First-principles data

DFT-r2SCAN predicts that orthorhombic LiGaS<sub>2</sub> (600 K) has a lattice thermal conductivity of 5.2 W/(m K), an isotopically pure lattice thermal conductivity of 5.2 W/(m K), a lattice thermal conductivity in 100 nm grains of 3.4 W/(m K), a lattice thermal diffusivity of 2.6 mm²/s, an isochoric heat capacity of 1.99 MJ/(m³ K) and a heat capacity weighted anharmonic linewidth percent of frequency of 2.6.
DFT-r2SCAN predicts that the Ca-Cu compound CaCu<sub>5</sub> (R32) has a wavelength (dip in reflectance) of 500 nm and a reflectance (dip in reflectance) of 48 %.
DFT-r2SCAN gives HoErCF<sub>2</sub> (P3m1) an electron effective mass of 0.54 m_e.
DFT-r2SCAN gives cobalt ruthenium indium carbide (Co<sub>2</sub>RuInC) (P4/mmm) a resistivity times mean free path along worst axis of 32.2 ×10⁻¹⁶ Ω m².
DFT-r2SCAN predicts that MgPdSn (F-43m) has a states at Fermi level with spin-orbit coupling of 0.42 per eV per atom.
r²SCAN+rVV10 with HSE06 band edges predicts that K on Ba's site in Ba2MgAs2 (Cmc21) (site 4a at 0 0.2 0.33, in the growth that favours it most) has a formation energy with Fermi level at valence band top (charge +1) of 1.93 eV, a formation energy with Fermi level at valence band top (charge 0) of 1.28 eV and a formation energy with Fermi level at valence band top (charge -1) of 1.31 eV.
r²SCAN+rVV10 gives ordered BiSb<sub>0.5</sub>As<sub>0.5</sub> (R3m) a unscreened plasma energy of free electrons of 2.16 eV, a least unscreened plasma energy over polarisations of 2.00 eV, a lowest plasmon of 15.11 eV, an interband onset of 0.46 eV, a sunlight absorbed by an opaque piece of 46 % and a daylight through a 10 nm film of 11 %.
r²SCAN+rVV10 gives a film of cubic MgAl<sub>2</sub>O<sub>4</sub>(100) on tetragonal Ga<sub>2</sub>AsP(100) [zincblende (110)], lattice match 3 a shortest distance across of 1.89 Å.